Simulation summary

Formula; Symmetry; System; Functional; Remark; Result
ordered Mg₀.₃₇₅Cd₀.₆₂₅Se; Pm; -; r2SCAN; -; "unit-cell edge length a 6.986 Å; lattice constant b 8.589 Å; unit-cell edge length c 7.428 Å"
CsSrF₃; R-3c; -; r²SCAN + spin-orbit coupling; -; "spin-orbit-induced spin splitting in the valence band 0.00 meV; k-linear spin-splitting coefficient of the valence band 0.00 eV Å; spin splitting of the conduction band 0.00 meV; spin-splitting strength α in the conduction band 0.00 eV Å"
ordered Hf₀.₅Ti₀.₅Sb₀.₅As₀.₅; P-6m2; -; r2SCAN; -; electronic density of states at the Fermi level N(E_F) 0.34 per eV per atom
SrTi₄O₈; R-3m; Zr substitutional on Ti (Zr(Ti)) (site 1 of 2), 1/8 substitution; PBEsol+DMFT; -; "maximum long-time d-shell magnetic moment in the paramagnetic phase 0.842 μB; largest instantaneous d-shell moment m_inst 1.377 μB"
Sr₃STe₂; P-3m1; -; r2SCAN; without LO-TO splitting; top zone-centre optical mode 209 cm-1
ZrS₂; P6₃mc; -; r2SCAN; signs depend on the cell's orientation; "d33 coefficient for second-harmonic generation -8.94 pm/V; d31 coefficient for second-harmonic generation 0.99 pm/V"
Heusler FeCo₂Ge; Fm-3m; +2.4% uniaxial deformation along [110], cell otherwise fixed; HSE06; -; lowest zone-center optical phonon frequency (negative if imaginary) 181.2 cm-1
AgCl; P6₃/mmc; -; HISS; -; lowest zone-center optical phonon frequency (negative if imaginary) -63.72 cm-1
NbGe₂; P6₂22; -; r2SCAN; -; "V_zz at the Nb nucleus 1.77 ×10²¹ V/m²; electric field gradient asymmetry η at the niobium nucleus 0.26; Nb quadrupolar coupling magnitude 13.7 MHz; Nb NQR frequency ν_NQR (highest line) 2.27 MHz; V_zz at the Ge nucleus -8.83 ×10²¹ V/m²; electric field gradient asymmetry η at the germanium nucleus 0.66"
Sr2CuZn2; C2/m; -; r2SCAN; -; formation energy from the elements -0.16 eV per atom
Nd₃GaO₆; Cmc2₁; -; r2SCAN; signs depend on the cell's orientation; "d33 coefficient for second-harmonic generation -2.44 pm/V; d31 coefficient for second-harmonic generation 1.56 pm/V; d32 coefficient for second-harmonic generation 1.21 pm/V"
SrPtBr4; I-4m2; -; r²SCAN+rVV10; -; "V_zz at the Sr nucleus -1.15 ×10²¹ V/m²; electric field gradient asymmetry η at the strontium nucleus 0.00; Sr quadrupolar coupling magnitude 8.46 MHz; Sr NQR frequency ν_NQR (highest line) 1.41 MHz; V_zz at the Br nucleus 39.7 ×10²¹ V/m²; electric field gradient asymmetry η at the bromine nucleus 0.58"
tetragonal AgI; P4/nmm; -; r²SCAN+rVV10, averaged at 300 K; -; average effective mass of holes 0.74 mₑ
Li₂CrTiO₄; Pnma; -; r²SCAN+U shifted to the HSE06 gap; -; "refractive index along the a axis at 589 nm 2.24; index of refraction along b at a wavelength of 589 nm 2.76; refractive index n in the crystallographic c direction at λ = 589 nm 2.38"
Rh(111) on a CaO(001) (rock salt type) substrate; -; -; r²SCAN+rVV10; this method failed a lab check: a work of adhesion's change between two substrates; "separation work 1.17 J m-2; W_adh (upper limit 2 × metal surface energy) 1.17 J m-2; contact angle 124 °"
orthorhombic Al₂Mo₃O₁₂; -; Al 2p XPS peak, reference: aluminium, in space group 225; r2SCAN; -; "electron binding energy with the valence band edge E_v taken as zero 72.02 eV; shift in binding energy -0.68 eV; initial-state component of the XPS chemical shift -3.02 eV; final-state relaxation component of ΔBE 2.33 eV"
Y₂InS; R3m; -; r²SCAN+rVV10; -; electronic density of states at the Fermi level N(E_F) 0.52 per eV per atom
C₈H₁₀Cl₂O₄Pb₂; P2₁/c; -; r²SCAN+rVV10; -; "average Bader volume of Pb 21.2 Å3; average Bader volume of H 6.7 Å3; average Bader volume of C 7.0 Å3; average Bader volume of O 14.5 Å3; average Bader volume of Cl 28.7 Å3"
Ca₂IrO₄; P-62m; -; HSE06; -; calculated band gap 1.38 eV
norsethite BaMg(CO₃)₂; R-3c; Mg on the Ba site (Mg(Ba)); r²SCAN with HSE06 band edges; further charges may be stable; "unpaired-electron count n_unp at a net charge of +1 1; unpaired-electron count n_unp at a net charge of 0 0.00"
Sc₂IrGe₂; C2/m; -; r2SCAN; -; "Ge 4p electron count per atom (filled states) 3.1; barycentre of the filled part of the Ge 4p band referenced to the Fermi energy -3.48 eV"
Fe₃CoGa; Cm; -; r2SCAN; -; "average Bader volume of Fe 11.6 Å3; average Bader volume of Co 12.1 Å3; average Bader volume of Ga 12.9 Å3"
MoMn₂B₄; Immm; -; PBEsol; -; "spin-resolved plasma frequency (majority channel) 2.6 eV; majority-spin DOS at E_F 0.09 per eV per atom; electron-phonon coupling strength in the majority-spin channel 0.12; electron–phonon transport coupling constant λ_tr for majority-spin carriers 0.14; minority-spin plasma energy 3.4 eV; minority-spin electronic density of states N_↓(E_F) 0.22 per eV per atom"
La3Ni2Ga7; R-3m; -; r2SCAN; -; "V_zz at the Ni nucleus 1.49 ×10²¹ V/m²; electric field gradient asymmetry η at the nickel nucleus 0.00; Ni quadrupolar coupling magnitude 5.83 MHz; Ni NQR frequency ν_NQR (highest line) 2.92 MHz"